At the HISS level, the HfTa4Nb5(101) surface (space group No. 123) (9.7 Å film) (remark: doubtful: it includes the strain energy of another functional's geometry) shows an E_surf of 2.44 J m⁻². At the LDA level, gray arsenic (space group No. 166) (-1% uniaxial strain along [11-20]) shows a lowest Γ-point phonon frequency excluding acoustic modes (imaginary reported as negative) of 154.8 1/cm. At the r²SCAN level, Nb2RuAu (space group No. 123) shows a bare conduction-electron plasma energy E_p of 6.26 eV, a lowest plasmon frequency of 13.01 eV, a −ε_1/ε_2 at 633 nm of 0.15, an absorptance averaged over the solar spectrum in the opaque limit of 34 %, a visible light transmission (VLT) through a 10 nm film of 15 % and a hyperbolic bandwidth of 0.00 eV. According to r²SCAN, CaScF5 (space group No. 71) has a bulk modulus divided by modulus of rigidity of 2.46, a longitudinal elastic wave velocity (v_l) of 6.59 km s⁻¹, a speed of sound (transverse waves) of 3.38 km s⁻¹, a mean sound speed of 3.79 km s⁻¹, a Debye temperature (Θ_D) of 448 K and a κ_L,min of 1.2 W/(m K).